With DFT (r2SCAN), we obtain for MgPd$_8$P$_2$ (C2/m) an interband ε2 (3 eV) of 10 and an interband ε2 (5 eV) of 6.0.
With DFT (r2SCAN), we obtain for La$_3$AuGe$_2$ (Pnma) an electrons per atom (filled shells, Ge 4s) of 1.4, a band centre from the Fermi level (filled shells, Ge 4s) of -8.21 eV, an electrons per atom (filled shells, Ge 4p) of 3.0 and a band centre from the Fermi level (filled shells, Ge 4p) of -1.84 eV.
With DFT (r2SCAN), we obtain for Hf$_4$Zn$_3$In (Pmmm) an energy of formation of -0.19 eV per atom.
Calculations on Ti$_6$ZnSn (P4/mmm) with PET-MAD-S 1.6 (machine-learned potential) yield an elastic constant C44 of 55.99 GPa, a Poisson's ratio (Hill average) of 0.344, a longitudinal speed of sound in a polycrystal of 4.891 km/s, a transverse speed of sound in a polycrystal of 2.382 km/s and an elastic Debye temperature of 309.6 K.
With r²SCAN+U, we obtain for Ba$_3$Fe$_2$WO$_9$ (P-3m1) (at a temperature of 300 K) a lattice thermal conductivity of 4.6 W/(m K), an isotopically pure lattice thermal conductivity of 4.6 W/(m K), a lattice thermal conductivity in 100 nm grains of 3.5 W/(m K), a lattice thermal diffusivity of 1.8 mm²/s, an isochoric heat capacity of 2.56 MJ/(m³ K) and a heat capacity weighted anharmonic linewidth percent of frequency of 2.2.
Calculations on Ru$_3$RhAl$_8$ (C2/m) with DFT-PBEsol yield a density of states within about 0.4 eV of the Fermi level of 0.345 states/eV per atom.
With r²SCAN+U, we obtain for Ba3Sr5Mo8O24 (P222) a net moment of 0.00 μB per atom.
Calculations on La on Ag's site in LaAgOTe (P4/nmm) with hybrid DFT (HSE06) yield a transition level above valence band (+2/+1) of 1.37 eV, a transition level below conduction band (+2/+1) of 1.03 eV, a transition level above valence band (+1/0) of 1.62 eV, a transition level below conduction band (+1/0) of 0.77 eV, a transition level above valence band (0/-1) of 1.71 eV and a transition level below conduction band (0/-1) of 0.68 eV.